Sc6As2Te3S (C2/m)
functional: DFT (r2SCAN)
states at the Fermi level: 0.44 per eV per atom

Ba2TiNbO6 (Fm-3m)
functional: DFT (r2SCAN)
lattice constant a: 8.098 Å

Y4Ge2SeS (P2/m)
functional: DFT (r2SCAN)
theoretical band gap: 0.00 eV

PbTa2S7 (P21/m)
functional: r²SCAN+rVV10
volume: 21.6 Å³ per atom

NbVN2 (Fdd2)
functional: DFT-PBEsol
volume: 9.6 Å³ per atom

TlCuZrSe2S (Cmcm)
functional: hybrid DFT (HSE06)
theoretical band gap: 1.23 eV

(010)-oriented La2TiVO6 surface (P21/c), O-terminated, with O and La beneath
functional: r²SCAN+U
moment within spheres of topmost atoms (V): 2.04 μB

Mg6Pt5Ag (P2/m)
functional: DFT (r2SCAN)
reflectance (450 nm): 62 %
reflectance (550 nm): 62 %
reflectance (633 nm): 67 %
reflectance (650 nm): 67 %

LaAgO3 (Pbcm), at 300 K
functional: DFT (r2SCAN)
lattice thermal conductivity: 7.5 W/(m K)
isotopically pure lattice thermal conductivity: 7.5 W/(m K)
lattice thermal conductivity in 100 nm grains: 4.1 W/(m K)
lattice thermal diffusivity: 3.3 mm²/s
isochoric heat capacity: 2.26 MJ/(m³ K)
heat capacity weighted anharmonic linewidth percent of frequency: 1.9

cubic argentous oxide, holes
functional: r²SCAN + spin-orbit coupling
remark: The undoped crystal's own electrons and holes change the coefficient by 10 μV/K or more up to 10¹⁹ per cm³ at 300 K, up to 10²⁰ at 600 K and up to 10²⁰ at 900 K, and the second set's often at heavier doping and lower temperature too. Those values, of which some even have their sign reversed, hang on the gap, and on giving electrons and holes the same relaxation time. r2SCAN usually makes a gap too narrow. HSE06 gives these bands a gap of 0.99 eV
Seebeck coefficient at 600 K (doping 1e+18 per cm³): -65 μV/K
Seebeck coefficient at 600 K (doping 1e+19 per cm³): 7 μV/K
Seebeck coefficient at 600 K (doping 1e+20 per cm³): 203 μV/K
Seebeck coefficient at 600 K (doping 1e+21 per cm³): 128 μV/K

K6Au2IBr3 (C2)
functional: r²SCAN+D4
hole mass (harmonic mean over directions): 3.259 m_e

Ni5Zn2AlB2 (P4/mbm)
functional: DFT (r2SCAN)
absorption of a small sphere in water (400 to 700 nm): 25 μm²/μm³
absorption of a small sphere in water (700 to 1350 nm): 5.1 μm²/μm³